Calculated properties

Calculations on KNa2P in Pmmn (+1.5% biaxial strain in (001), no Poisson relaxation) with WC yield a total energy per atom referenced to zero strain of 1.826 meV/atom and a mean biaxial stress (tension positive) of 0.673 GPa.